Computed values

Sn2Te5 (R-3m) was studied in r2SCAN, with independent particles, where its extinction coefficient κ of the film at a wavelength of 365 nm equals 2.86 and its film n at 365 nm equals 0.99.